Calculated properties

[r2SCAN meta-GGA] (NH4)2NaInF6 [Fm-3m]: unit cell volume (72 atoms) = 630.0 Å³
[PBE0] o-Ni₄B₃: cell volume = 227.6 Å³, number of formula units Z = 4